First-principles data

| Crystal | Symmetry | Theory | Result |
|---|---|---|---|
| Ca2HgBr6 | P-31m | PBE | cell volume 291.8 Å³; number of atoms in the cell 9; volume per atom 32.42 Å³ |
| NbSe$_{2}$ | C2/m | r2SCAN+D3(BJ) | cell volume V 130.9 Å³; number of formula units Z 2 |
| Sr2MgCl6 | C2/m | PBEsol | cell volume V (18 atoms) 443.6 Å³ |
| InB$_{7}$N$_{8}$ | Cmm2 | PBE+D3(BJ) | unit-cell volume (32 atoms) 315.5 Å³ |
| Ge$_{3}$Sn$_{4}$Si | Cm | SevenNet-l3i5 (machine-learned potential) | unit cell volume 458.6 Å³; number of formula units Z 2; volume per atom 28.66 Å³ |
| 3C-GaP | - | PET-OMat-S+D3(BJ) (machine-learned potential) | conventional cell volume (8 atoms) 161.4 Å³ |
| Bi2Si2O7 | Aea2 | r2SCAN | volume of the conventional unit cell (Z = 4) 635.8 Å³; volume per atom 14.45 Å³ |
| SnPtBaGe$_{2}$ | I4mm | r2SCAN+SOC | volume of the unit cell 234.5 Å³; number of atoms in the cell 10 |
| PdRh3Ni4As2P2 | P1 | r2SCAN | volume of the unit cell 304.4 Å³; number of atoms in the cell 24 |
| RuCu4Ni4 | I4/mmm | PBEsol | unit cell volume (18 atoms) 201.7 Å³; volume per atom 11.21 Å³ |
| HoLaSeS$_{2}$ | Pnma | PBE | unit cell volume 606.8 Å³; number of atoms in the cell 20 |
| Rb3Na2SiP3 | Ibam | LAK | unit cell volume (Z = 8) 1968 Å³; volume per atom 27.34 Å³ |
| SnBaS$_{2}$ | R$\bar{3}$m | r2SCAN+rVV10 | unit cell volume (hexagonal axes) 343.2 Å³; number of formula units Z 3 |
| SnSiO$_{4}$ | C2 | LDA | unit-cell volume 415.2 Å³; number of formula units Z 4 |
| Ir$_{3}$Ni$_{5}$ | Cmmm | r2SCAN | conventional cell volume (Z = 2) 192.0 Å³ |
| Ti2TaC2N | P-3m1 | MACE-MPA-0 (machine-learned potential) | volume of the conventional unit cell (6 atoms) 62.01 Å³; volume per atom 10.33 Å³ |